Computed values

| formula | symmetry | theory | result |
|---|---|---|---|
| K2TiWO6 | Amm2 | r2SCAN | volume of the unit cell (20 atoms) 250.3 Å³ |
| ThRa6O8 | Fm-3m, cubic | r2SCAN | volume of the unit cell (Z = 4) 1441 Å³; volume per atom 24.02 Å³ |